DFT results

| Crystal | Method | Remark | Offset between the valence band maxima [eV] | Offset between the conduction band minima [eV] |
|---|---|---|---|---|
| CdS on Ga3InAs3Sb at −1.5% strain, cation first | VASP (LAK) | positive if it keeps its carrier in the second material | 1.95 | -0.485 |